{"formula": "WFeCo2", "sg": "P4/mmm", "xc": "r²SCAN", "magnitude of the W spin magnetic moment with spin-orbit coupling [μB]": 0.40, "magnitude of the Fe spin magnetic moment with spin-orbit coupling [μB]": 2.20, "magnitude of the Co spin magnetic moment with spin-orbit coupling [μB]": 0.25, "net spin magnetic moment including spin–orbit interaction [μB per formula unit]": 1.98}
{"formula": "Ga₂HfSc₂", "sg": "No. 127", "xc": "r²SCAN", "magnitude of the Sc spin magnetic moment with spin-orbit coupling [μB]": 0.16, "magnitude of the Hf spin magnetic moment with spin-orbit coupling [μB]": 0.37, "net spin magnetic moment including spin–orbit interaction [μB per formula unit]": 1.31}
{"formula": "ReRb₂S₄", "sg": "No. 62", "xc": "r2SCAN+rVV10", "magnitude of the Re spin magnetic moment with spin-orbit coupling [μB]": 0.43, "net spin magnetic moment including spin–orbit interaction [μB per formula unit]": 0.97}
{"formula": "IrRh₂Ni", "sg": "No. 47", "xc": "r²SCAN", "magnitude of the Ni spin magnetic moment with spin-orbit coupling [μB]": 0.71, "magnitude of the Rh spin magnetic moment with spin-orbit coupling [μB]": 0.21}
{"formula": "Pd₃YbB", "sg": "No. 221", "xc": "r²SCAN", "magnitude of the Yb spin magnetic moment with spin-orbit coupling [μB]": 0.25}
{"formula": "MnNa₄SbO₆", "sg": "No. 1", "xc": "r2SCAN+U", "magnitude of the Mn spin magnetic moment with spin-orbit coupling [μB]": 3.42, "net spin magnetic moment including spin–orbit interaction [μB per formula unit]": 4.00}
{"formula": "CuHg2NiF8", "sg": "P-1", "xc": "r2SCAN+U", "magnitude of the Cu spin magnetic moment with spin-orbit coupling [μB]": 0.75, "magnitude of the Ni spin magnetic moment with spin-orbit coupling [μB]": 1.73}
{"formula": "Hf2AuZn", "sg": "P4/mmm", "xc": "r²SCAN", "magnitude of the Hf spin magnetic moment with spin-orbit coupling [μB]": 0.35, "net spin magnetic moment including spin–orbit interaction [μB per formula unit]": 1.17}
{"formula": "NpUCsO₆", "sg": "No. 74", "xc": "r2SCAN+U", "magnitude of the Np spin magnetic moment with spin-orbit coupling [μB]": 1.69}
{"formula": "AmRb₃F₈", "sg": "No. 139", "xc": "r²SCAN", "magnitude of the Am spin magnetic moment with spin-orbit coupling [μB]": 3.59, "net spin magnetic moment including spin–orbit interaction [μB per formula unit]": 3.83}
{"formula": "Zn₈NbHf₃", "sg": "No. 160", "xc": "r²SCAN", "magnitude of the Nb spin magnetic moment with spin-orbit coupling [μB]": 0.67}
{"formula": "UNiBaS₃", "sg": "No. 63", "xc": "r²SCAN", "magnitude of the Ni spin magnetic moment with spin-orbit coupling [μB]": 0.28, "magnitude of the U spin magnetic moment with spin-orbit coupling [μB]": 1.90, "net spin magnetic moment including spin–orbit interaction [μB per formula unit]": 1.90}